formula, space group, case, theory, result
Mg3Cu8In intermetallic, P3m1, -, DFT-r2SCAN, formation energy per atom -0.12 eV/atom
Ir0.254Al0.746, Fm-3m, chemically disordered alloy, DFT-r2SCAN, formation energy per atom -0.47 eV/atom
CoP4O12, P-1, -, r2SCAN+U, energy above hull (E_hull) 76 meV per atom; calculated density 2.99 g cm⁻³
ScTaS4 (scandium tantalum sulfide), C2/m, -, r2SCAN+rVV10, me* 0.37 m0